1. ZnAl₂GeN₄ [I-42m], at a temperature of 600 K: r2SCAN meta-GGA phonon thermal conductivity along the a axis 34 W m-1 K-1, lattice thermal conductivity κl in the b direction 34 W m-1 K-1, κL along c 30 W m-1 K-1
2. K₂Ge(IO₃)₆ [R-3], at a temperature of 600 K: r2SCAN meta-GGA lattice component of thermal conductivity (κl) 1.1 W m-1 K-1, monoisotopic lattice thermal conductivity 1.1 W m-1 K-1, κ_lat (grain size 100 nm) 1.0 W m-1 K-1, lattice contribution to the thermal diffusivity 0.43 mm²/s, constant-volume volumetric heat capacity ρc_v 2.52 MJ/(m³ K), anharmonic phonon line width in % of frequency (heat-capacity-weighted average) 5.6
3. Mg₂MnTaO₆ [P1], at a temperature of 600 K: r2SCAN+U phonon thermal conductivity along the a axis 3.8 W m-1 K-1, lattice thermal conductivity κl in the b direction 3.7 W m-1 K-1, κL along c 4.0 W m-1 K-1
4. double perovskite LiLa₂RuO₆, at a temperature of 300 K: r2SCAN meta-GGA lattice component of thermal conductivity (κl) 3.3 W m-1 K-1, monoisotopic lattice thermal conductivity 3.3 W m-1 K-1, κ_lat (grain size 100 nm) 2.3 W m-1 K-1, lattice contribution to the thermal diffusivity 1.2 mm²/s, constant-volume volumetric heat capacity ρc_v 2.70 MJ/(m³ K), anharmonic phonon line width in % of frequency (heat-capacity-weighted average) 3.5
5. BiPt3O8 [P63mc], at 600 K: r2SCAN meta-GGA (remark: metallic, and in good metals electrons carry most of the heat; the lattice part leaves out scattering by electrons, so may be too high) lattice component of thermal conductivity (κl) 6.8 W m-1 K-1, monoisotopic lattice thermal conductivity 6.9 W m-1 K-1, κ_lat (grain size 100 nm) 4.6 W m-1 K-1, lattice contribution to the thermal diffusivity 2.4 mm²/s, constant-volume volumetric heat capacity ρc_v 2.82 MJ/(m³ K), anharmonic phonon line width in % of frequency (heat-capacity-weighted average) 1.8
6. BaGdCuSe3 [Cmcm], at 300 K: r2SCAN+rVV10 phonon thermal conductivity along the a axis 3.1 W m-1 K-1, lattice thermal conductivity κl in the b direction 1.4 W m-1 K-1, κL along c 1.6 W m-1 K-1
7. Sr5Br8Cl2 [P4/n], at 300 K: r2SCAN+rVV10 lattice component of thermal conductivity (κl) 0.85 W m-1 K-1, monoisotopic lattice thermal conductivity 0.86 W m-1 K-1, κ_lat (grain size 100 nm) 0.75 W m-1 K-1, lattice contribution to the thermal diffusivity 0.64 mm²/s, constant-volume volumetric heat capacity ρc_v 1.33 MJ/(m³ K), anharmonic phonon line width in % of frequency (heat-capacity-weighted average) 3.5
8. AcOBr [P4/nmm], at 600 K: r2SCAN meta-GGA lattice component of thermal conductivity (κl) 2.3 W m-1 K-1, monoisotopic lattice thermal conductivity 2.3 W m-1 K-1, κ_lat (grain size 100 nm) 2.0 W m-1 K-1, lattice contribution to the thermal diffusivity 1.3 mm²/s, constant-volume volumetric heat capacity ρc_v 1.72 MJ/(m³ K), anharmonic phonon line width in % of frequency (heat-capacity-weighted average) 3.0
9. MgSnO3 [R3c], at 600 K: r2SCAN meta-GGA phonon thermal conductivity along the a axis 7.3 W m-1 K-1, lattice thermal conductivity κl in the b direction 7.3 W m-1 K-1, κL along c 9.0 W m-1 K-1
10. Ga₂TeSe₄ [I4/m], at a temperature of 600 K: r2SCAN+rVV10 lattice component of thermal conductivity (κl) 2.2 W m-1 K-1, monoisotopic lattice thermal conductivity 2.3 W m-1 K-1, κ_lat (grain size 100 nm) 1.6 W m-1 K-1, lattice contribution to the thermal diffusivity 1.4 mm²/s, constant-volume volumetric heat capacity ρc_v 1.59 MJ/(m³ K), anharmonic phonon line width in % of frequency (heat-capacity-weighted average) 2.8
11. Sm₃WO₆(BO₃) [P6₃], at a temperature of 600 K: r2SCAN meta-GGA phonon thermal conductivity along the a axis 1.7 W m-1 K-1, lattice thermal conductivity κl in the b direction 1.7 W m-1 K-1, κL along c 1.9 W m-1 K-1
12. V3Si2O8 [Pc], at 300 K: r2SCAN+U phonon thermal conductivity along the a axis 15 W m-1 K-1, lattice thermal conductivity κl in the b direction 15 W m-1 K-1, κL along c 15 W m-1 K-1
13. Na₂LiAlP₂ [Cmce], at a temperature of 300 K: r2SCAN meta-GGA lattice component of thermal conductivity (κl) 3.6 W m-1 K-1, monoisotopic lattice thermal conductivity 3.6 W m-1 K-1, κ_lat (grain size 100 nm) 2.8 W m-1 K-1, lattice contribution to the thermal diffusivity 1.8 mm²/s, constant-volume volumetric heat capacity ρc_v 1.94 MJ/(m³ K), anharmonic phonon line width in % of frequency (heat-capacity-weighted average) 1.7
14. orthorhombic SiP [Cmc21], at 600 K: r2SCAN+rVV10 lattice component of thermal conductivity (κl) 18 W m-1 K-1, monoisotopic lattice thermal conductivity 18 W m-1 K-1, κ_lat (grain size 100 nm) 9.1 W m-1 K-1, lattice contribution to the thermal diffusivity 9.6 mm²/s, constant-volume volumetric heat capacity ρc_v 1.88 MJ/(m³ K), anharmonic phonon line width in % of frequency (heat-capacity-weighted average) 0.96
15. β′-Gd₂Mo₃O₁₂, at a temperature of 300 K: r2SCAN meta-GGA lattice component of thermal conductivity (κl) 0.83 W m-1 K-1, monoisotopic lattice thermal conductivity 0.84 W m-1 K-1, κ_lat (grain size 100 nm) 0.76 W m-1 K-1, lattice contribution to the thermal diffusivity 0.45 mm²/s, constant-volume volumetric heat capacity ρc_v 1.83 MJ/(m³ K), anharmonic phonon line width in % of frequency (heat-capacity-weighted average) 6.9
16. Lu3(SeO3)4F [P63], at 300 K: r2SCAN meta-GGA phonon thermal conductivity along the a axis 0.91 W m-1 K-1, lattice thermal conductivity κl in the b direction 0.91 W m-1 K-1, κL along c 1.8 W m-1 K-1
17. Ca₂CuCoN₂ [Pmmm], at a temperature of 300 K: r2SCAN meta-GGA phonon thermal conductivity along the a axis 29 W m-1 K-1, lattice thermal conductivity κl in the b direction 20 W m-1 K-1, κL along c 6.2 W m-1 K-1
18. AgCrSnSe₄ [Imma], at a temperature of 300 K: r2SCAN meta-GGA phonon thermal conductivity along the a axis 3.0 W m-1 K-1, lattice thermal conductivity κl in the b direction 3.1 W m-1 K-1, κL along c 2.9 W m-1 K-1
19. Ba₂CoF₆ [Cmce], at a temperature of 300 K: r2SCAN+U lattice component of thermal conductivity (κl) 2.5 W m-1 K-1, monoisotopic lattice thermal conductivity 2.5 W m-1 K-1, κ_lat (grain size 100 nm) 2.1 W m-1 K-1, lattice contribution to the thermal diffusivity 1.1 mm²/s, constant-volume volumetric heat capacity ρc_v 2.24 MJ/(m³ K), anharmonic phonon line width in % of frequency (heat-capacity-weighted average) 4.1
20. tetragonal Mg₂TiO₄, at a temperature of 600 K: r2SCAN meta-GGA lattice component of thermal conductivity (κl) 6.2 W m-1 K-1, monoisotopic lattice thermal conductivity 6.2 W m-1 K-1, κ_lat (grain size 100 nm) 4.4 W m-1 K-1, lattice contribution to the thermal diffusivity 1.7 mm²/s, constant-volume volumetric heat capacity ρc_v 3.54 MJ/(m³ K), anharmonic phonon line width in % of frequency (heat-capacity-weighted average) 4.0
21. BaPdO₃ [P6₃cm], at a temperature of 600 K: r2SCAN meta-GGA lattice component of thermal conductivity (κl) 5.3 W m-1 K-1, monoisotopic lattice thermal conductivity 5.7 W m-1 K-1, κ_lat (grain size 100 nm) 4.7 W m-1 K-1, lattice contribution to the thermal diffusivity 2.0 mm²/s, constant-volume volumetric heat capacity ρc_v 2.58 MJ/(m³ K), anharmonic phonon line width in % of frequency (heat-capacity-weighted average) 3.1
22. TlCrP2O7 [P21/c], at 300 K: r2SCAN+U phonon thermal conductivity along the a axis 1.3 W m-1 K-1, lattice thermal conductivity κl in the b direction 1.4 W m-1 K-1, κL along c 1.6 W m-1 K-1
23. BaCaCrF₇ [P2/c], at a temperature of 300 K: r2SCAN+U lattice component of thermal conductivity (κl) 1.3 W m-1 K-1, monoisotopic lattice thermal conductivity 1.3 W m-1 K-1, κ_lat (grain size 100 nm) 1.2 W m-1 K-1, lattice contribution to the thermal diffusivity 0.52 mm²/s, constant-volume volumetric heat capacity ρc_v 2.52 MJ/(m³ K), anharmonic phonon line width in % of frequency (heat-capacity-weighted average) 4.1
24. MgAl₂TeSe₃ [P1], at a temperature of 300 K: r2SCAN+rVV10 phonon thermal conductivity along the a axis 6.4 W m-1 K-1, lattice thermal conductivity κl in the b direction 6.6 W m-1 K-1, κL along c 8.5 W m-1 K-1